DFT results

MgInSnPb [P4mm] by DFT-r2SCAN → unit-cell volume (4 atoms) 105.8 Å³
GeLa2MgO6 [Cc] by DFT-r2SCAN → unit-cell volume 945.6 Å³, number of atoms in the cell 80, volume per atom 11.82 Å³
K2AgOI [P4/mmm] by BLYP → unit-cell volume (Z = 1) 147.9 Å³
CeNbGe3 [P63/mmc] by DFT-r2SCAN → unit-cell volume (Z = 2) 203.6 Å³
Cu2GaAlO4 [P-3m1] by DFT-PBEsol → unit-cell volume 83.46 Å³, number of formula units Z 1, volume per atom 10.43 Å³
N4Ta3Zr [Pm-3m] by DFT-PBEsol → unit-cell volume 86.00 Å³, number of formula units Z 1
FeGa2Se4 [P-42m] by DFT-PBEsol (remark: not the ground state) → unit-cell volume (Z = 1) 163.1 Å³
CuKSe3U [Cmcm] by MACE-MPA-0 (machine-learned potential) → unit-cell volume 658.5 Å³, number of atoms in the cell 24
B2InN3 [P3m1] by PET-OMat-S (machine-learned potential) → unit-cell volume 106.9 Å³, number of formula units Z 2
GaAl4As2N3 [C2] by DFT-PBEsol → unit-cell volume 288.6 Å³, number of atoms in the cell 20
GaAsSSe3 [P1] by PBE0 → unit-cell volume 165.1 Å³, number of formula units Z 1
low quartz (O2Si) by DFT-r2SCAN → unit-cell volume 113.6 Å³, number of formula units Z 3, volume per atom 12.62 Å³
hexagonal La2O2S by AM05 → unit-cell volume (5 atoms) 96.45 Å³
Ni4ScSi [Cmmm] by DFT-r2SCAN → unit-cell volume 149.9 Å³, number of formula units Z 2, volume per atom 12.49 Å³
Cd4S6Sn [Cc] by DFT-PBE → unit-cell volume (44 atoms) 1151 Å³, volume per atom 26.17 Å³
Cu3OF5 [P21] by DFT-r2SCAN → unit-cell volume (18 atoms) 193.1 Å³
BiLiS4Sn [P4/nnc] by r2SCAN+rVV10 → unit-cell volume (28 atoms) 674.5 Å³
NaLa2FeO6 [R-3] by DFT-r2SCAN → unit-cell volume (hexagonal axes, 30 atoms) 367.6 Å³
AlBaInTe4 [P4/nbm] by PET-MAD-S 1.6 (machine-learned potential) → unit-cell volume (14 atoms) 531.3 Å³
As2Pd2Sr [I4/mmm] by DFT-PBEsol → unit-cell volume 193.8 Å³, number of atoms in the cell 10
AgCu4Ga3Hg8S16 [I-4] by DFT-r2SCAN → unit-cell volume 1421 Å³, number of atoms in the cell 64
rutile CrO2 [P4_2/mnm] by PET-OMat-S (machine-learned potential) → unit-cell volume (6 atoms) 59.92 Å³, volume per atom 9.987 Å³
MoS4Sn [Pm] by rVV10 → unit-cell volume 128.7 Å³, number of atoms in the cell 6
HgLi2Sn [F-43m] by DFT-r2SCAN → unit-cell volume 309.0 Å³, number of atoms in the cell 16, volume per atom 19.31 Å³
Ba2O4Ta [I4/mmm] by DFT-PBEsol → unit-cell volume (Z = 2) 219.2 Å³, volume per atom 15.66 Å³
PtRh [P4/mmm] by PET-OMAD-S (machine-learned potential) → unit-cell volume (Z = 1) 28.38 Å³
AlNaO6TaTi [R3] by PBEsol0 → unit-cell volume (hexagonal axes, Z = 3) 339.1 Å³
ThCr2Si2-type BaRh2As2 [I4/mmm] by rev-vdW-DF2 → unit-cell volume (Z = 2) 217.7 Å³, volume per atom 21.77 Å³
I4K2Se [I4/mmm] by PET-MAD-S 1.6+D3(BJ) (machine-learned potential) → unit-cell volume (14 atoms) 576.3 Å³
Co4Ge3Ni4Si5 [Pm] by DFT-PBEsol → unit-cell volume 192.9 Å³, number of formula units Z 1
rock-salt OZn [Fm-3m] by DFT (LDA) → unit-cell volume (Z = 4) 74.32 Å³
C8H12CuN6O8 [P2_1/c] by r2SCAN+rVV10 → unit-cell volume (70 atoms) 644.0 Å³